Formula, Space group, Case, Functional, Result
hexagonal ScAlCO, No. 186, -, HSE06 hybrid DFT, theoretical electronic band gap 2.17 eV
tetragonal HfZrNi₂Pd₂In₂, No. 115, -, r2SCAN meta-GGA, absorption cross section per unit volume of a small sphere in water from 400 to 700 nm 16 μm²/μm³; absorption cross section per unit volume of a small sphere in water from 700 to 1350 nm 8.1 μm²/μm³
FeCoAl2, P4/mmm, -, r2SCAN meta-GGA, NN Co–Al separation 2.48 angstrom; NN Fe–Al separation 2.48 angstrom
cubic CrMnFeGe, No. 216, -, r2SCAN meta-GGA, real dielectric function ε_1(633 nm) 20; imaginary permittivity ε″ at 633 nm 15
film of double perovskite Ca₃WO₆(001) on orthorhombic perovskite BaTiO₃(100), -, -, r2SCAN+rVV10, work of separation (WoS) 2.97 J m⁻²; closest atomic contact across the interface 1.82 angstrom; interface dipole (ID) -1.81 eV
monoclinic Ca₂LaSbO₆, No. 14, holes, HSE06 + spin-orbit coupling, "Seebeck coefficient (1e+18 cm⁻³ doping, 600 K) 757 uV/K; Seebeck coefficient (1e+19 cm⁻³ doping, 600 K) 559 uV/K; Seebeck coefficient (1e+20 cm⁻³ doping, 600 K) 363 uV/K; Seebeck coefficient (1e+21 cm⁻³ doping, 600 K) 181 uV/K"
monoclinic ZnSnSbAs, No. 9, "lithium atom occupying a zinc lattice site (Li_{Zn}), in the growth that favours it most", r2SCAN+rVV10 with HSE06 band edges, defect formation enthalpy with the Fermi energy at midgap 0.65 eV
chalcopyrite AgInSe2, I-42d, -, the relaxation of a second structure type (r2SCAN), ΔE_g (DFT) for the transition to the α-NaFeO₂-type phase -0.39 eV; relative volume change on going to the α-NaFeO₂-type phase -19.7 %
LiAgGa2S4, I-4, -, HSE06 hybrid DFT, theoretical smallest direct gap 3.213 eV
orthorhombic RbFe₂Te₃, No. 63, -, r2SCAN meta-GGA, mean atomic spin moment of iron including its induced spin density 3.68 μ_B
monoclinic K₃Ce₂ZrSe₆, No. 12, -, r2SCAN+rVV10, volume 29.3 Å³ per atom
tetragonal SnTe₂, No. 122, -, r2SCAN+rVV10, Sn 5s orbital occupancy per atom 1.4; Sn 5s-band center vs. VBM (occupied states) -8.09 eV; Sn 5p orbital occupancy per atom 2.3; Te 5s orbital occupancy per atom 1.8; Te 5s-band center vs. VBM (occupied states) -10.83 eV; Te 5p orbital occupancy per atom 4.3
triclinic K₂FeMo₂O₈·2H₂O, No. 2, -, r2SCAN+U, splitting between the top valence band and the next same-spin band 2.26 eV; absolute energy difference between the majority- and minority-spin VBMs 1.24 eV
tetragonal Ag₂WSe₄, No. 121, -, r2SCAN+rVV10 and r2SCAN, peak center of the strongest Raman line 264 1/cm; % of total integrated Raman intensity in the dominant peak 42; differential Raman cross section per unit volume of the strongest line 5900 ×10⁻⁹ per cm per sr; differential Raman cross section per unit volume summed over all lines 14000 ×10⁻⁹ per cm per sr; average electronic contribution to the dielectric constant 6.93
monoclinic Cs₂Mn₃I₈, No. 12, -, r2SCAN+U+rVV10, formation energy from the elements -1.09 eV per atom
Pd2GeSb, Pmc21, -, r2SCAN meta-GGA, electric field gradient V_zz at Ge 9.99 ×10²¹ V/m²; Ge quadrupolar asymmetry parameter η_Q 0.45; magnitude of C_Q(Ge) 47.3 MHz; maximum germanium nuclear quadrupole resonance (NQR) frequency 7.76 MHz; electric field gradient V_zz at Sb 9.47 ×10²¹ V/m²; Sb quadrupolar asymmetry parameter η_Q 0.72